DFT results

GGA-PBEsol run on BiNa₂SbO₄ (space group C2, #5) finished: unit cell volume = 242.7 Å³, number of atoms in the cell = 16
r²SCAN run on Ag2Ir2O7 (space group Imma) finished: unit cell volume (Z = 4) = 513.5 Å³
r²SCAN run on RuV₂ (space group P-3m1, #164) finished: unit cell volume (Z = 2) = 79.13 Å³
GGA-PBEsol run on LaKTe₂ (space group R-3m, #166) finished: unit cell volume (hexagonal axes) = 452.0 Å³, number of atoms in the cell = 12, volume per atom = 37.67 Å³